{"compound": "Li2O", "space_group": "Fm-3m", "system": "element: O", "method": "harmonic phonons in HSE06 (as a correction to r2SCAN's)", "upper-to-lower edge frequency ratio of the lowest phonon band gap (HSE06, 1 if no gap)": 1, "E_ZPE from HSE06 phonons [meV/atom]": 82.3, "vibrational entropy at 298 K (HSE06) [J/(mol K)]": 36.0, "isochoric phonon heat capacity at 298 K (harmonic, HSE06 hybrid functional) [J/(mol K)]": 51.6, "average O phonon frequency (HSE06) [cm-1]": 391, "HSE06 mean force constant of O [N/m]": 157, "expt.": "standard entropy 37.6 J/(mol K) (cubic, 298.15 K), heat capacity 53.48 J/(mol K) (298 K)"}
{"compound": "CuLuO2", "space_group": "R-3m", "system": "element: Cu", "method": "harmonic phonons in HSE06 (as a correction to r2SCAN's)", "upper-to-lower edge frequency ratio of the lowest phonon band gap (HSE06, 1 if no gap)": 1.08, "E_ZPE from HSE06 phonons [meV/atom]": 55.2, "vibrational entropy at 298 K (HSE06) [J/(mol K)]": 101.6, "isochoric phonon heat capacity at 298 K (harmonic, HSE06 hybrid functional) [J/(mol K)]": 81.2, "average vibrational frequency of Cu (HSE06) [cm-1]": 164, "HSE06 mean force constant of Cu [N/m]": 177}
{"compound": "WSc2O6", "space_group": "P321", "system": "element: O", "method": "harmonic phonons in HSE06 (as a correction to r2SCAN's)", "upper-to-lower edge frequency ratio of the lowest phonon band gap (HSE06, 1 if no gap)": 1.07, "E_ZPE from HSE06 phonons [meV/atom]": 71.6, "vibrational entropy at 298 K (HSE06) [J/(mol K)]": 157.5, "isochoric phonon heat capacity at 298 K (harmonic, HSE06 hybrid functional) [J/(mol K)]": 166.5, "average O phonon frequency (HSE06) [cm-1]": 459, "HSE06 mean force constant of O [N/m]": 232}
{"compound": "NbAcO4", "space_group": "I4_1/a", "system": "element: O", "method": "harmonic phonons in HSE06 (as a correction to r2SCAN's)", "upper-to-lower edge frequency ratio of the lowest phonon band gap (HSE06, 1 if no gap)": 1.43, "E_ZPE from HSE06 phonons [meV/atom]": 62.1, "vibrational entropy at 298 K (HSE06) [J/(mol K)]": 139.8, "isochoric phonon heat capacity at 298 K (harmonic, HSE06 hybrid functional) [J/(mol K)]": 117.0, "average O phonon frequency (HSE06) [cm-1]": 407, "HSE06 mean force constant of O [N/m]": 205}
{"compound": "Sr2Cu7O9", "space_group": "P42/mmc", "system": "element: Sr", "method": "HSE06, harmonic", "upper-to-lower edge frequency ratio of the lowest phonon band gap (HSE06, 1 if no gap)": 1, "E_ZPE from HSE06 phonons [meV/atom]": 58.2, "vibrational entropy at 298 K (HSE06) [J/(mol K)]": 373, "average vibrational frequency of Sr (HSE06) [cm-1]": 175, "HSE06 mean force constant of Sr [N/m]": 181, "one-dimensional root-mean-square displacement of strontium at 0 K (HSE06) [Å]": 0.0356}
{"compound": "α-AlLiO2", "system": "element: Li", "method": "harmonic phonons in HSE06 (as a correction to r2SCAN's)", "upper-to-lower edge frequency ratio of the lowest phonon band gap (HSE06, 1 if no gap)": 1, "E_ZPE from HSE06 phonons [meV/atom]": 85.0, "vibrational entropy at 298 K (HSE06) [J/(mol K)]": 46.4, "isochoric phonon heat capacity at 298 K (harmonic, HSE06 hybrid functional) [J/(mol K)]": 67.2, "average vibrational frequency of Li (HSE06) [cm-1]": 368, "HSE06 mean force constant of Li [N/m]": 60.6, "expt.": "heat capacity 67.83 J/(mol K) (α, 298.15 K); AlLiO2 (γ, P41212): standard entropy 53.31 J/(mol K) (298.15 K, low-temperature calorimetry)"}
{"compound": "VP2O6", "space_group": "C2/c", "system": "element: V", "method": "harmonic phonons in HSE06 (as a correction to r2SCAN's, with PBEsol+U's Born charges)", "upper-to-lower edge frequency ratio of the lowest phonon band gap (HSE06, 1 if no gap)": 1.13, "E_ZPE from HSE06 phonons [meV/atom]": 99.9, "vibrational entropy at 298 K (HSE06) [J/(mol K)]": 129.6, "isochoric phonon heat capacity at 298 K (harmonic, HSE06 hybrid functional) [J/(mol K)]": 139.5, "average vibrational frequency of V (HSE06) [cm-1]": 251, "HSE06 mean force constant of V [N/m]": 222}
{"compound": "SiB2O5", "space_group": "P2_12_12_1", "method": "harmonic phonons in HSE06 (as a correction to r2SCAN's)", "upper-to-lower edge frequency ratio of the lowest phonon band gap (HSE06, 1 if no gap)": 1.01, "E_ZPE from HSE06 phonons [meV/atom]": 125.1, "vibrational entropy at 298 K (HSE06) [J/(mol K)]": 71.2, "isochoric phonon heat capacity at 298 K (harmonic, HSE06 hybrid functional) [J/(mol K)]": 97.6}